Within r²SCAN, AuZn2 (Cmcm) is found to have a real part ε1 of the complex permittivity for 633 nm light of -13 and an ε2 at 633 nm of 18.
Ti3Nb2B6 (Cmmm) was studied in r²SCAN, where its ρλ along the worst axis equals 28.2 ×10⁻¹⁶ Ω m².
Within r²SCAN, Cu2HgGeSeS3 (Cm) is found to have an EFG Vzz (Cu) of 1.67 ×10²¹ V/m², a quadrupole asymmetry parameter for copper of 0.38, a magnitude of the Cu quadrupole coupling constant of 8.90 MHz, a highest-frequency Cu NQR line of 4.56 MHz and an EFG Vzz (Ge) of -1.03 ×10²¹ V/m².
Holes in vaterite-type YBO3 (C2/c) was studied in r2SCAN with spin–orbit coupling, where its peak thermoelectric power factor per relaxation time at 300 K equals 16 ×10¹⁰ W/(m K² s).
Mo2SiGe3 (Amm2) was studied in PBEsol, where its ΔHf equals -0.3 eV/atom.
C16H9N3O2S2 (P21) was studied in r2SCAN+rVV10, where its m*h,b equals 3.0 m_e, its hole effective mass at 11 degrees from the crystallographic a direction equals 3.2 m_e and its effective hole mass along a direction tilted 11° from the normal to the a–b plane equals 5.7 m_e.
A15 Ta3Au was studied in r²SCAN, where its imaginary part of the interband dielectric function at 0.5 eV equals 74, its imaginary part of the interband dielectric function at 0.75 eV equals 61, its imaginary part of the interband dielectric function at 1 eV equals 60, its imaginary part of the interband dielectric function at 1.25 eV equals 43, its imaginary part of the interband dielectric function at 1.5 eV equals 33 and its imaginary part of the interband dielectric function at 2 eV equals 30.
Within r2SCAN+rVV10, VTe2/single-layer WS2 is found to have an unrelaxed W_sep of 0.280 J m⁻², an interfacial spacing of 3.611 angstrom, a contact work function of 4.837 eV and a ΔE_vac on adding the sheet of 0.044 eV.
LuScAl2O6 (P21/m) was studied in r²SCAN, where its K0 equals 225 GPa.
Rh4ZnAl3 (I4/mmm) was studied in r²SCAN, where its intraband plasma frequency equals 4.86 eV, its RMS Fermi velocity equals 8.00 ×10⁵ m/s, its ρ0λ product equals 19.8 ×10⁻¹⁶ Ω m², its plasma frequency along the direction where it is lowest equals 4.69 eV, its plasma frequency along the direction where it is highest equals 4.94 eV and its resistivity × MFP along the best axis equals 19.3 ×10⁻¹⁶ Ω m².
LaY2Ru (Cmcm) was studied in r²SCAN, where its EFG Vzz (Ru) equals -10.6 ×10²¹ V/m², its quadrupole asymmetry parameter for ruthenium equals 0.27, its magnitude of the Ru quadrupole coupling constant equals 118 MHz and its highest-frequency Ru NQR line equals 35.0 MHz.
YAuZn4 (Cmcm) was studied in r²SCAN, where its ρλ along the worst axis equals 16.9 ×10⁻¹⁶ Ω m².